Computed values

Crystal	Space group	Functional	Result
monoclinic BaSrCaLaTe4	P2/m	PET-OMat-S (machine-learned potential)	unit cell volume 293.8 Å³; number of atoms in the cell 8; volume per atom 36.72 Å³
trigonal Pd4Cu3Zn2	P-3m1	r²SCAN	unit cell volume (9 atoms) 120.3 Å³; volume per atom 13.37 Å³
trigonal K2InScS4	P-3m1	HSE06	unit cell volume 187.9 Å³; number of atoms in the cell 8; volume per atom 23.49 Å³
monoclinic Dy3Pt7Ge4	C2/m	r²SCAN	unit cell volume 494.8 Å³; number of atoms in the cell 28
SrRuSi	P213	r²SCAN	unit cell volume (12 atoms) 271.7 Å³
tetragonal Ca3Ag8PdV16O48	P4	r²SCANh	unit cell volume 1072 Å³; number of formula units Z 1
monoclinic Ag2Au6InSb	C2	PBEsol	unit cell volume 360.6 Å³; number of formula units Z 2; volume per atom 18.03 Å³
Cd5HgS2Te4	P3m1	PET-OMat-S (machine-learned potential)	unit cell volume 394.3 Å³; number of formula units Z 1